Compound; Symmetry; Theory; Result; lab value
monoclinic MnCoAsO6; C2/c; r2SCAN+U; "energy above the convex hull 52 meV atom⁻¹; density 5.52 g cm⁻³"; -
triclinic C11H20Cl3GaN2; P-1; r2SCAN+rVV10; "energy above the convex hull 102 meV atom⁻¹; atomisation energy per atom 4.30 eV atom⁻¹; density 1.61 g cm⁻³"; -
orthorhombic AuYOTe; Cmme; DFT-r2SCAN; "energy above the convex hull 80 meV atom⁻¹; atomisation energy per atom 5.15 eV atom⁻¹; density 8.51 g cm⁻³; E_form (SOC) -1.972 eV atom⁻¹"; -
hexagonal LaKO2; P6_3/mmc; DFT-r2SCAN; "energy above the convex hull 9 meV atom⁻¹; atomisation energy per atom 5.47 eV atom⁻¹; density 4.67 g cm⁻³"; LaKO2 (α-NaFeO2 type, R-3m): density 4.68 g/cm³ (powder, directly measured, not X-ray density)
La3YO6; Ia-3; DFT-r2SCAN; "energy above the convex hull 23 meV atom⁻¹; atomisation energy per atom 7.00 eV atom⁻¹; density 5.70 g cm⁻³"; -
triclinic MnHgK2Cl6; P-1; r2SCAN+U+rVV10; "energy above the convex hull 31 meV atom⁻¹; density 3.51 g cm⁻³; E_form (SOC) -1.620 eV atom⁻¹"; -
rhombohedral Np3PbRb3Se8; R-3m; r2SCAN+rVV10; "energy above the convex hull 10 meV atom⁻¹; atomisation energy per atom 4.33 eV atom⁻¹; density 6.04 g cm⁻³"; -
triclinic Fe2CuH2As2O10; P-1; r2SCAN+U; "energy above the convex hull 84 meV atom⁻¹; density 4.30 g cm⁻³"; -
orthorhombic C4H16Cl6N2Ti; Pnnm; r2SCAN+rVV10; "energy above the convex hull 60 meV atom⁻¹; atomisation energy per atom 3.78 eV atom⁻¹; density 1.67 g cm⁻³"; -
triclinic C20H12FeN8Pd; P-1; r2SCAN+rVV10; "energy above the convex hull 264 meV atom⁻¹; atomisation energy per atom 5.37 eV atom⁻¹; density 1.94 g cm⁻³"; -
orthorhombic Zr2ICl5; Amm2; r2SCAN+rVV10; "energy above the convex hull 13 meV atom⁻¹; atomisation energy per atom 4.43 eV atom⁻¹; density 3.46 g cm⁻³; E_form (SOC) -1.933 eV atom⁻¹"; -
GaV2O5; P-1; DFT-r2SCAN; "energy above the convex hull 11 meV atom⁻¹; atomisation energy per atom 5.78 eV atom⁻¹; density 5.13 g cm⁻³"; -